Simulation summary

Formula & Space group & Theory & Result \\
\hline
AuGa$_{2}$Sr$_{8}$ & No. 12 & r²SCAN & elastic constant (C46) 2.8 GPa \\
S$_{4}$Se$_{2}$TaV$_{2}$ & No. 156 & rev-vdW-DF2 & density of states within about 0.2 eV of the Fermi level 0.679 states/eV per atom; spin polarisation near the Fermi level -34.13 %; largest spin moment on one atom 0.761 μB \\
MnO$_{8}$Ta$_{2}$Zn$_{2}$ & No. 15 & r²SCAN+U & quadrupole coupling size (Mn) 8.86 MHz; highest NQR line (Mn) 2.48 MHz; field gradient Vzz (Ta) 7.55 ×10²¹ V/m²; field gradient's asymmetry (Ta) 0.34; quadrupole coupling size (Ta) 579 MHz; highest NQR line (Ta) 123 MHz \\
Bi$_{2}$BrGdO$_{4}$ & No. 123 & r²SCAN & electron density of states mass 0.29 m_e; effective density of conduction states at 300 K 3.9e+18 per cm³; distance to the next conduction band of its spin 2.02 eV; hole mass 1.1 m_e; hole density of states mass 2.0 m_e; effective density of valence states at 300 K 7.3e+19 per cm³ \\